Computed values

Calculations on NaZrO(PO4) in C2/c, monoclinic with r2SCAN+rVV10 yield a net magnetization of 0.00 μ_B/atom.

Calculations on a (001)-oriented surface of NiAl5 in P2/m, monoclinic (13.1 Å film) with EAM (force field) (remark: doubtful: the cells may differ in a second way, such as a distortion that only some of them made, so their differences needn't come from the stated change) yield a surface energy of 1.00 J m-2.

With DFT (r2SCAN), we obtain for ThP2O7 in P212121, orthorhombic a theoretical density of 3.87 g/cm3, an E_hull (compound itself excluded from the hull) of 12 meV per atom and a cohesive energy of 6.23 eV/atom. Experiment gives ThP2O7 (α, cubic, Pa-3) a density of 4.06 g/cm³ (powder).

With DFT (r2SCAN), we obtain for HoAg2In in Fm-3m, cubic (remark: 4f moments left out) a net magnetization of 0.00 μ_B/atom.

With hybrid DFT (HSE06), we obtain for KCo2F6 in F-43m, cubic a cell volume per atom of 13.9 Å³ per atom.

Calculations on SrHg2In2 in I4/mmm, tetragonal with DFT (r2SCAN) yield a formation energy per atom of -0.42 eV/atom.

Calculations on CoMnF6 in P-1, triclinic (element: Co) with r2SCAN+U+V yield an average linear-response Hubbard U (r2SCAN) of 5.28 eV and a mean linear-response V (metal–ligand, r2SCAN) of 0.96 eV.

Calculations on MgO in Fm-3m, cubic with DFT (r2SCAN) yield a hole polaron hopping barrier of 0.00 eV.